Computed values

Calculations on W₂S₃Te (space group P3m1) with B1WC yield a calculated band gap of 1.11 eV.

With HSE, we obtain for Ba₄SbTe₂Cl (space group I4/mmm) a volume of 42.4 Å³/atom.

Calculations on MgSr₃Se₂S₂ (space group P4mm) ((2+2) SL) with r²SCAN yield a mean electron mass of 0.42 m_e.

With r2SCAN shifted to the HSE06 gap, we obtain for RhInSr₂O₅ (space group Cmc2₁) an onset of direct absorption at 1 per μm of 2.97 eV, a calculated onset above band gap of 0.22 eV, an onset of direct absorption at 10 per μm of 3.47 eV, a direct absorption at 589 nm of 0.00 per μm and an efficiency of an ideal solar cell 0.5 μm thick by direct absorption of 4.7 %.

Calculations on V₃SrCs₂F₁₂ (space group C2/m) with r2SCAN+U yield a magnetisation of 0.27 T.

Calculations on NbGa₃(001) deposited on Cu(100) with r2SCAN+rVV10 yield a work of separation of 2.85 J/m², a shortest distance across of 2.34 Å and a contact potential of -0.183 eV.

Calculations on LiNbO3-type ZnSnO3 (space group R3c) with r2SCAN0 yield a calculated smallest direct gap of 4.520 eV. As measured, it has a band gap of 3.4 eV.

With r2SCAN+U+rVV10, we obtain for ZrMnI₆ (space group P-31c) an energy of formation of -0.98 eV/atom.

With r²SCAN, we obtain for KHgF6 (space group P-1) an energy above hull of 49 meV/atom, a cohesive energy of 2.24 eV/atom, a density of 4.45 g/cm³ and a formation energy with spin-orbit coupling of -1.442 eV/atom.

With r2SCAN+rVV10, we obtain for mackinawite (FeS) (space group P4/nmm) (at T = 600 K) a frequency below which heat is carried (50%) of 57 cm-1 and a frequency below which heat is carried (90%) of 131 cm-1.

Calculations on NbPdAgO₄ (space group Imma) with r²SCAN yield a volume of 13.6 Å³/atom.

With GGA-PBEsol, we obtain for InPt₆Ni (space group P4/mmm) (under biaxial strain of +1% in the (100) plane) a calculated band gap of 0.00 eV.